Computed values

Y2MnSi4 [Amm2, #38] by r²SCAN -> volume of the conventional unit cell 260.5 Å³, number of formula units Z 2
Hf2SbAsBi2 [P4mm, #99] by mBEEF -> volume of the conventional unit cell 145.3 Å³, number of formula units Z 1
BaAgSb [P63/mmc, #194] by PBEsol+D3(BJ) -> volume of the conventional unit cell 172.8 Å³, number of atoms in the cell 6, volume per atom 28.79 Å³
Ba2Ag2NiO2S2 [I4/mmm, #139] by r²SCAN -> volume of the conventional unit cell (18 atoms) 336.1 Å³, volume per atom 18.67 Å³
RbHgF3 [Pm-3m, #221] by WC -> volume of the conventional unit cell 94.12 Å³, number of formula units Z 1, volume per atom 18.82 Å³
FeNiB [Fmmm, #69] by r²SCAN -> volume of the conventional unit cell (Z = 24) 636.5 Å³
ordered Sn0.75Ge0.25O2 [Immm, #71] by r²SCAN -> volume of the conventional unit cell (24 atoms) 274.1 Å³
CeSn [Pm-3m, #221] by r²SCAN -> volume of the conventional unit cell (2 atoms) 58.49 Å³, volume per atom 29.25 Å³
Be3B12C2 [R3m, #160] by r²SCAN -> volume of the conventional unit cell (hexagonal axes, Z = 3) 346.8 Å³
HZnOF [Pnma, #62] by SevenNet-l3i5 (machine-learned potential) -> volume of the conventional unit cell (Z = 4) 159.0 Å³
NiAs-type NiTe [P63/mmc] by DFT-LDA -> volume of the conventional unit cell (Z = 2) 70.13 Å³
PaFe3 [P63/mmc, #194] by r²SCAN -> volume of the conventional unit cell 118.8 Å³, number of atoms in the cell 8
anti-CdI2-type Ti2O by r²SCAN -> volume of the conventional unit cell 36.32 Å³, number of atoms in the cell 3
Ti2RhC [P63/mmc, #194] by r2SCAN+SOC -> volume of the conventional unit cell 101.2 Å³, number of formula units Z 2, volume per atom 12.65 Å³
L12 TiPd3 by CHGNet 0.3.0 (machine-learned potential) -> volume of the conventional unit cell 60.68 Å³, number of formula units Z 1, volume per atom 15.17 Å³
In2PN [P-4m2, #115] by GGA-PBE -> volume of the conventional unit cell 83.35 Å³, number of atoms in the cell 4, volume per atom 20.84 Å³
Ag2Zn3 [R-3m, #166] by GGA-PBEsol -> volume of the conventional unit cell (hexagonal axes) 224.0 Å³, number of atoms in the cell 15
VMo2 [C2/m] by HSE -> volume of the conventional unit cell 174.5 Å³, number of atoms in the cell 12
FrK2H3 [P-3m1, #164] by r2SCAN+rVV10 -> volume of the conventional unit cell (Z = 1) 153.2 Å³
Li2SiWO6 [R3, #146] by MS2 -> volume of the conventional unit cell (hexagonal axes, 30 atoms) 292.7 Å³, volume per atom 9.755 Å³
Al2SiO5 [Cmcm, #63] by GGA-PBEsol -> volume of the conventional unit cell (Z = 4) 300.9 Å³
ZrSnO4 [Pc, #7] by MACE-MPA-0 (machine-learned potential) -> volume of the conventional unit cell 147.5 Å³, number of formula units Z 2, volume per atom 12.29 Å³
AgPdO2 [I4122] by r²SCAN -> volume of the conventional unit cell (16 atoms) 215.7 Å³
Nb6Ni7 mu phase by r²SCAN -> volume of the conventional unit cell (hexagonal axes, 39 atoms) 533.3 Å³, volume per atom 13.67 Å³